DFT-r2SCAN run on Mg3AuGa [C2/m] finished: energy above the ground-state hull = 69 meV per atom, atomization energy per atom = 2.59 eV per atom, total DOS at the Fermi energy = 0.33 per eV per atom, unrenormalised electronic heat capacity coefficient = 3.90 mJ/(mol K²), density ρ = 5.74 g/cc, heat of formation with spin-orbit effects included = -0.317 eV per atom
PBEsol+DMFT run on BaCu3O4 [Cmmm] finished: electronic specific heat coefficient = 24.696 mJ/(mol K²)
DFT-r2SCAN run on LiLa2Rh4P3 [P-4m2] finished: energy above the ground-state hull = 6 meV per atom, atomization energy per atom = 5.30 eV per atom, total DOS at the Fermi energy = 0.33 per eV per atom, unrenormalised electronic heat capacity coefficient = 7.9 mJ/(mol K²), density ρ = 7.84 g/cc
DFT-r2SCAN run on Ca2RhIr2 [Immm] finished: energy above the ground-state hull = 45 meV per atom, atomization energy per atom = 5.21 eV per atom, total DOS at the Fermi energy = 0.40 per eV per atom, unrenormalised electronic heat capacity coefficient = 4.70 mJ/(mol K²), density ρ = 9.16 g/cc, heat of formation with spin-orbit effects included = -0.432 eV per atom
PBEsol+DMFT run on (10-10) V2ZnN surface [P63/mmc], film thickness 5.0 Å finished: electronic specific heat coefficient = 10.208 mJ/(mol K²)
DFT-r2SCAN run on Ca3AuIn3Si2 [P-62m] finished: energy above the ground-state hull = 61 meV per atom, atomization energy per atom = 3.51 eV per atom, total DOS at the Fermi energy = 0.15 per eV per atom, unrenormalised electronic heat capacity coefficient = 3.24 mJ/(mol K²), density ρ = 5.75 g/cc, heat of formation with spin-orbit effects included = -0.603 eV per atom
DFT-r2SCAN run on La2YNi [Cmcm] finished: energy above the ground-state hull = 67 meV per atom, atomization energy per atom = 4.28 eV per atom, total DOS at the Fermi energy = 0.88 per eV per atom, unrenormalised electronic heat capacity coefficient = 8.32 mJ/(mol K²), density ρ = 6.14 g/cc
r2SCAN, harmonic run on ScTi2Ru3 [P4/mmm] finished: high-to-low edge ratio of the lowest-lying vibrational band gap at the r2SCAN level (1 if no gap opens) = 1, zero-point energy (r2SCAN) = 38.6 meV per atom, vibrational entropy S_vib at 298 K (r2SCAN) = 163.2 J/(mol K)